Computed values

Within r2SCAN+rVV10, WO3 (space group Pnma) is found to have a volume of the conventional unit cell of 196.0 Å³ and a number of atoms in the cell of 16.

MgHgO2 (space group R-3m) was studied in HSE06, where its unit cell volume (hexagonal axes) equals 161.2 Å³, its number of formula units Z equals 3 and its volume per atom equals 13.43 Å³.

CaGeN (space group P-3m1) was studied in r2SCAN, where its unit cell volume (Z = 2) equals 109.7 Å³.

Within PBEsol, SrZnOTe (space group P63mc) is found to have a unit-cell volume (8 atoms) of 183.4 Å³.

LiGdW2O8 (space group P2/c) was studied in r2SCAN+U, where its unit-cell volume (Z = 2) equals 296.6 Å³.

Within r2SCAN+rVV10, LaMgSb2 (space group P4/nmm) is found to have a volume of the conventional unit cell of 223.2 Å³ and a number of atoms in the cell of 8.

Within r2SCAN+rVV10, BaAu2AlGe (space group F222) is found to have a unit-cell volume of 453.1 Å³ and a number of atoms in the cell of 20.

ZrAgCu4 (space group F-43m) was studied in PBEsol, where its unit-cell volume (Z = 4) equals 327.3 Å³.

SrZr7SbO16 (space group P1) was studied in r2SCAN0, where its cell volume equals 319.2 Å³, its number of atoms in the cell equals 25 and its volume per atom equals 12.77 Å³.

SiSn (space group R3m) was studied in r2SCAN, where its conventional cell volume (hexagonal axes, 42 atoms) equals 1143 Å³.

Within PBEsol, CaPbZrTiO6 (space group Pm) is found to have a cell volume of 133.1 Å³ and a number of formula units Z of 1.

bcc Na was studied in r2SCAN+D3(BJ), where its volume of the unit cell equals 74.17 Å³, its number of atoms in the cell equals 2 and its volume per atom equals 37.09 Å³.

Within PBEsol, HgCd2Te3 (space group Pmn21) is found to have a volume of the conventional unit cell of 411.2 Å³ and a number of atoms in the cell of 12.

Within r2SCAN, HfTaO4 (space group C2/m) is found to have a conventional cell volume (24 atoms) of 330.5 Å³.

ordered Ge0.5Si2.5N4 (space group I-4) was studied in PET-MAD-S 1.6 (machine-learned potential), where its conventional cell volume (28 atoms) equals 274.8 Å³.

Within r2SCAN, AlGaS3 (space group Cc) is found to have a conventional cell volume (20 atoms) of 482.7 Å³.